DFT-r2SCAN run on Li3HoP2 (space group No. 164) finished: cell volume = 95.28 Å³, number of formula units Z = 1, volume per atom = 15.88 Å³
AM05 run on Ge5Sb3 (space group Pm-3m) finished: cell volume = 180.5 Å³, number of atoms in the cell = 8
BEEF-vdW run on AgSc2AsSe2 (space group No. 119) finished: cell volume (12 atoms) = 347.1 Å³
DFT-r2SCAN run on In2SnS4 (space group No. 63) finished: cell volume (Z = 4) = 623.7 Å³, volume per atom = 22.28 Å³
r2SCAN+rVV10 run on CaMgSiO4·H2O (space group Cc) finished: cell volume = 423.6 Å³, number of formula units Z = 4
r2SCAN+rVV10 run on In3Al3SiS8 (space group No. 5) finished: cell volume (60 atoms) = 1419 Å³
PET-OMat-S (machine-learned potential) run on V6AlSiC4 (space group P-6m2) finished: cell volume = 130.0 Å³, number of formula units Z = 1
DFT-PBE run on SnNbGe2 (space group No. 156) finished: cell volume = 111.6 Å³, number of formula units Z = 1, volume per atom = 27.90 Å³
DFT-PBE run on TiWO5 (space group No. 26) finished: cell volume (Z = 2) = 232.1 Å³
DFT-r2SCAN run on Ti8Fe6IrRh (space group No. 139) (remark: doubtful) finished: cell volume (32 atoms) = 434.9 Å³, volume per atom = 13.59 Å³
SevenNet-0 (machine-learned potential) run on L12 CrPd3 (space group Pm-3m) (remark: not the ground state) finished: cell volume (4 atoms) = 59.88 Å³
PET-OMat-S (machine-learned potential) run on HfRuN2 (space group No. 156) finished: cell volume (Z = 1) = 47.38 Å³